First-principles data

HSE06 hybrid DFT gives orthorhombic strontium tin nitride (Sr2SnN2) (Cmce) a calculated energy gap including spin-orbit interaction of 0.00 eV.
HSE06 hybrid DFT gives KCrP2Se5S2 (C2) a calculated min. direct gap of 2.60 eV.
r²SCAN+rVV10 predicts that orthorhombic calcium gallium telluride (CaGa2Te4) (Cccm) (at 300 K) has a median phonon mean free path for heat conduction of 21 nm, a median v_g of heat-carrying phonons of 1.8 km s⁻¹ and a κ-weighted median phonon relaxation time of 11 ps.
TASK predicts that monoclinic Li2AgVS3Se (Cm) (remark: doubtful) has a hole eff. mass (directional harmonic avg.) of 1.487 m₀.
DFT (PBEsol) predicts that orthorhombic chromium nickel silicide (CrNiSi) (Pnma) has a G of 95 GPa and an elastic modulus (E) of 243 GPa.
MGGAC predicts that Ag4Au5Zn (P2/m) has an average DOS within approximately ±0.2 eV of the Fermi level of 0.264 states/eV per atom.
r2SCAN meta-GGA gives tetragonal ZnRuTeO6 (P42nm) (at 300 K) a lattice thermal conductivity along the a axis within a single 100 nm grain of 9.2 W/(m K), a lattice thermal conductivity along the b axis within a single 100 nm grain of 9.2 W/(m K) and an intragrain lattice thermal conductivity along c for a grain size of 100 nm of 9.8 W/(m K).
r²SCAN+rVV10 predicts that triclinic indium gallium sulfide (InGa3S6) (P1) has a calculated density of 3.84 g cm⁻³, an energy above the convex hull of competing phases of 14 meV per atom and a crystal binding energy relative to isolated atoms of 3.82 eV/atom.
r2SCAN meta-GGA gives monoclinic Ni-Pd-Pt compound Ni4PdPt (C2/m) a shortest Ni–Ni distance of 2.52 Å, a Ni–Pt nearest-neighbor distance of 2.55 Å and a Ni–Pd nearest-neighbor distance of 2.57 Å.
r2SCAN meta-GGA predicts that hexagonal NaSiBO4 (P63) has a formation energy from the elements of -2.72 eV/atom.
r²SCAN+rVV10 predicts that trigonal cadmium lead arsenide (Cd2PbAs2) (P-3m1) has a density of electronic states at ε_F of 0.009 per eV per atom.
r2SCAN meta-GGA gives tetragonal Mg-Rh-Zn compound Mg4Rh5Zn (P4/mmm) a reflectance (λ = 450 nm) of 50 %, a reflectance (λ = 550 nm) of 50 %, a reflectance (λ = 633 nm) of 53 % and a reflectance (λ = 650 nm) of 56 %.